{"compound": "Pb8Sn7RuTe16", "space_group": "Cm", "method": "r2SCAN+rVV10", "cell volume V [Å³]": 2081, "number of atoms in the cell": 64, "volume per atom [Å³]": 32.52}